Calculated properties

## AlNa3K6Sb4 [P63/mmc], (0001)-oriented surface, a half-occupied layer of Sb termination above 3 K, from the bulk band edges
r2SCAN+rVV10 results
surface electron affinity: 1.62 eV

## CoPSe [Pca21], (010)-oriented surface, t_film = 11.1 Å
PBEsol results
surface electron affinity: 4.73 eV

## ordered Sr0.8Ca0.2O [I4/m], (110)-oriented surface, t_film = 5.6 Å
PBEsol results
surface electron affinity: 1.29 eV

## Ta6Mg3O11 [P-3m1], (0001)-oriented surface, Mg termination above 3 O, from the bulk band edges
r²SCAN results
surface electron affinity: 2.57 eV